Task: estimate the HSE06+BSE result for Cs2ThI6 in P-3m1, #164 (remark: doubtful).
Answer: binding energy of the lowest direct exciton 1.085 eV, energy of the lowest bright exciton 3.057 eV and refractive index at 589 nm with excitons 2.218